Compound & Space group & Case & Theory & Remark & Result \\
\hline
IrPdPt2 & P4/mmm & - & DFT-r2SCAN & - & average volume of iridium atoms by Bader partitioning 14.4 Å^3; average volume of palladium atoms by Bader partitioning 14.2 Å^3; average volume of platinum atoms by Bader partitioning 15.6 Å^3 \\
CaPbSe2 & P4/mmm & - & DFT-PBEsol & - & cell volume per atom 27.0 A^3/atom \\
V6PtAu & Pm-3 & - & DFT-r2SCAN & metallic, and in good metals electrons carry most of the heat & Pugh ratio (K/G) 1.81; speed of sound (longitudinal) 5.57 km/s; shear wave velocity 3.14 km/s; average elastic wave velocity v_m 3.49 km/s; Debye temp. 430 K; κ_ph,min 1.1 W/m·K \\
Fe2Co & P-1 & - & DFT-r2SCAN & - & E_f -0.11 eV/atom \\
Cu6GeNbS8 & P63mc & - & DFT-r2SCAN & - & cell volume per atom 18.9 A^3/atom \\
PdPtCuSn & I-4m2 & - & DFT-r2SCAN & - & absorptive part of the interband relative permittivity at 0.5 eV 42; absorptive part of the interband relative permittivity at 0.75 eV 24; absorptive part of the interband relative permittivity at 1 eV 16; absorptive part of the interband relative permittivity at 1.25 eV 11; absorptive part of the interband relative permittivity at 1.5 eV 9.9; absorptive part of the interband relative permittivity at 2 eV 12 \\
HfV3N4 & Pmm2 & - & DFT-PBEsol & - & electron-phonon resistivity at 300 K 57.0 uOhm cm \\
ordered CsLiTe0.5Se0.5 & P4mm & - & r2SCAN+rVV10 & - & formation energy relative to the convex hull 14 meV atom⁻¹; E_coh per atom 2.99 eV/atom; crystal density 4.30 g/cm3; formation energy with SOC -1.321 eV/atom \\
Np2AsSe & P4/mmm & - & DFT-r2SCAN & - & modulus of the Np atomic spin moment with SO coupling 3.58 μB; total spin moment (SOC included) 7.93 μB per formula unit \\
Ba3Sc2O5F2 & I4/mmm & - & DFT-r2SCAN & - & cell volume per atom 15.9 A^3/atom \\
La4Rh2Au5 & P2/m & - & DFT-r2SCAN & - & average QTAIM charge of La 1.57 e; average QTAIM charge of Rh -0.98 e; average QTAIM charge of Au -0.86 e \\
MgZn2F6 & P42/mnm & conduction-band electrons & r2SCAN + spin-orbit coupling & - & 600 K Seebeck coefficient when doped to 1e+18 carriers per cubic centimeter -493 uV/K; 600 K Seebeck coefficient when doped to 1e+19 carriers per cubic centimeter -298 uV/K; 600 K Seebeck coefficient when doped to 1e+20 carriers per cubic centimeter -123 uV/K \\